DFT results

Within r2SCAN meta-GGA, InZnTiZr (space group P4mm) is found to have an interband ε2 (3 eV) of 13 and an interband ε2 (5 eV) of 13. Sn2GaCa2 (space group P4/mbm) was studied in r2SCAN meta-GGA, where its interband ε2 (3 eV) equals 12 and its interband ε2 (5 eV) equals 6.1. Within r2SCAN meta-GGA, CaN2 (calcium pernitride) (space group I4/mmm) is found to have an interband ε2 (0.5 eV) of 1.6, an interband ε2 (0.75 eV) of 8.8, an interband ε2 (1 eV) of 14, an interband ε2 (1.25 eV) of 19, an interband ε2 (1.5 eV) of 39 and an interband ε2 (2 eV) of 9.3. Within r2SCAN meta-GGA, InAgHf (space group Cmcm) is found to have an interband ε2 (3 eV) of 18 and an interband ε2 (5 eV) of 10. Within r2SCAN meta-GGA, GaAg12Mg3 (space group P4/mmm) is found to have an interband ε2 (0.5 eV) of 64, an interband ε2 (0.75 eV) of 22, an interband ε2 (1 eV) of 10, an interband ε2 (1.25 eV) of 4.7, an interband ε2 (1.5 eV) of 3.0 and an interband ε2 (2 eV) of 3.1. Al6PdZr2 (space group P-3m1) was studied in r2SCAN meta-GGA, where its interband ε2 (3 eV) equals 19 and its interband ε2 (5 eV) equals 11. Within r2SCAN meta-GGA, Pd3MgH (space group Pm-3m) is found to have an interband ε2 (3 eV) of 12 and an interband ε2 (5 eV) of 3.4. Within r2SCAN meta-GGA, Ni2Mg2Ge3 (space group C2/m) is found to have an interband ε2 (0.5 eV) of 51, an interband ε2 (0.75 eV) of 51, an interband ε2 (1 eV) of 31, an interband ε2 (1.25 eV) of 21, an interband ε2 (1.5 eV) of 19 and an interband ε2 (2 eV) of 19. Cu6KP2 (space group P4/mmm) was studied in r2SCAN meta-GGA, where its interband ε2 (3 eV) equals 7.4 and its interband ε2 (5 eV) equals 4.8. Within r2SCAN meta-GGA, Zr3CSbN (space group P-3m1) is found to have an interband ε2 (0.5 eV) of 83, an interband ε2 (0.75 eV) of 51, an interband ε2 (1 eV) of 37, an interband ε2 (1.25 eV) of 29, an interband ε2 (1.5 eV) of 29 and an interband ε2 (2 eV) of 19. Cu2NbTiGe4 (space group P4mm) was studied in r2SCAN meta-GGA, where its interband ε2 (3 eV) equals 20 and its interband ε2 (5 eV) equals 13. Within r2SCAN meta-GGA, Ag2PdBa2 (space group C2/m) is found to have an interband ε2 (0.5 eV) of 32, an interband ε2 (0.75 eV) of 28, an interband ε2 (1 eV) of 19, an interband ε2 (1.25 eV) of 15, an interband ε2 (1.5 eV) of 13 and an interband ε2 (2 eV) of 11.